First-principles data

r2SCAN with HSE06 band edges run on alpha-AgI3O8, Vac_O center, Wyckoff position 4c at (0.08, 0.25, 0.41), chemical potentials set by the host's decomposition phases (remark: further charges may be stable) finished: formation energy (charge +2, Fermi level at VBM) = -0.87 eV, formation energy (charge +1, Fermi level at VBM) = 0.47 eV, formation energy (charge 0, Fermi level at VBM) = 1.55 eV
r2SCAN+rVV10 with HSE06 band edges run on AgZnGaTe3 (space group Cm, monoclinic), N_Te center, Wyck. 2a, frac. coords. 0.83 0 0.08, most defect-favoring growth limit finished: formation energy (charge 0, Fermi level at VBM) = 2.70 eV, formation energy (charge -1, Fermi level at VBM) = 2.74 eV
r2SCAN with HSE06 band edges run on Na2BeB2O5 (space group C2/c, monoclinic), Be_B center, optimal growth conditions for forming the defect (remark: further charges may be stable) finished: formation energy (charge 0, Fermi level at VBM) = 1.34 eV, formation energy (charge -1, Fermi level at VBM) = 4.21 eV
r2SCAN with HSE06 band edges run on TiSi2O6 (space group C2/c, monoclinic), N_O center, Wyckoff position 8f (0.12, 0.07, 0.63), at the chemical potential limit most favorable to the defect (remark: further charges may be stable) finished: formation energy (charge +3, Fermi level at VBM) = -1.89 eV, formation energy (charge +2, Fermi level at VBM) = -0.53 eV, formation energy (charge +1, Fermi level at VBM) = 1.29 eV, formation energy (charge 0, Fermi level at VBM) = 2.48 eV, formation energy (charge -1, Fermi level at VBM) = 4.90 eV